Calculated properties

According to HSE06, Ti$_{2}$PdSb$_{3}$ in P$\bar{4}$m2 has a volume of the conventional unit cell of 120.0 Å³, a number of formula units Z of 1 and a volume per atom of 20.00 Å³.
At the optB88-vdW level, NiPt$_{3}$Ge$_{2}$Si$_{2}$ in Pm shows a volume of the conventional unit cell (Z = 1) of 126.1 Å³ and a volume per atom of 15.76 Å³.
At the r2SCAN level, TaNb2N3 in P-62c shows a volume of the unit cell (12 atoms) of 137.0 Å³.
According to LDA, Pd$_{2}$AgZn in Fm$\bar{3}$m has a volume of the unit cell (16 atoms) of 227.5 Å³ and a volume per atom of 14.22 Å³.
At the r2SCANh level, KHI$_{2}$ in P2$_{1}$/m shows a unit cell volume (8 atoms) of 316.3 Å³ and a volume per atom of 39.54 Å³.
At the MACE-MPA-0 (machine-learned potential) level, Ge$_{2}$Si$_{3}$ in Cm shows a cell volume (20 atoms) of 429.0 Å³.
At the PBE+U level, Au$_{2}$FeVF$_{7}$ in Imma shows a unit cell volume (44 atoms) of 653.0 Å³.
According to SevenNet-l3i5+D3(BJ) (machine-learned potential), H$_{2}$O in I4$_{1}$/amd has a volume of the unit cell (Z = 8) of 147.6 Å³.